DFT results

compound; symmetry; functional; magnetic moment [μB/formula unit]
CsFeS2; I-4m2; PBE; 0.00
Ta2CN2; P-4m2; r2SCAN; 0.00